Computed values

| formula | space group | theory | E_above_hull [meV/atom] | atomization energy per atom [eV per atom] | electronic density of states at the Fermi level N(EF) [per eV per atom] | Sommerfeld constant without mass enhancement [mJ/(mol K²)] | ρ [g/cc] |
|---|---|---|---|---|---|---|---|
| Li2ZnGa | #216 | DFT (r2SCAN) | 0.0 | 2.20 | 0.22 | 2.12 | 4.35 |